Formula & Symmetry & Method & Remark & Result \\
\hline
nadorite (PbSbO$_{2}$Cl) & - & HSE06+D3 & - & net magnetic moment 0.00 μB/formula unit \\
intermetallic MnFe$_{2}$Co$_{4}$Ni$_{5}$ & Pmmm, no. 47 & GGA-PBEsol & another spin order may be lower & magnetic moment 16.14 μB/formula unit \\